DFT results

r2SCAN gives SnPbSSe (C2/m) a unit-cell volume (16 atoms) of 431.5 Å³.

r2SCAN+rVV10 predicts that NbSnSe4 (P2/m) has a cell volume V (Z = 3) of 434.7 Å³.